First-principles data

crystal & space group & functional & result \\
\hline
tetragonal Al$_4$GaPdSc & P4/mmm & PET-MAD-S 1.6 (machine-learned potential) & volume of the conventional unit cell (7 atoms) 119.1 Å³ \\
monoclinic Al$_5$Ba$_3$KSiO$_{12}$Te & P2 & DFT (r2SCAN) & unit cell volume 869.4 Å³; number of atoms in the cell 46 \\
rhombohedral Pt$_6$Co$_7$ & R-3m & DFT (r2SCAN) & cell volume V (hexagonal axes, Z = 3) 509.3 Å³ \\
rhombohedral In$_2$CS & R-3m & DFT (PBEsol) & cell volume V (hexagonal axes) 199.5 Å³; number of formula units Z 3; volume per atom 16.63 Å³ \\